| Compound | Symmetry | Theory | Margin from the conduction edge up to the lowest empty d level by G0W0 from HSE06 [eV] |
|---|---|---|---|
| tetragonal Ba3V2O7 | #139 | spin-polarised G0W0 from HSE06 | 0.00 |